First-principles data

## Mo2GaC MAX phase [P63/mmc], -1.6% uniaxial strain along [0001]
LDA results
density of electronic states g(E) within roughly 0.2 eV on either side of the Fermi level: 0.572 states/eV per atom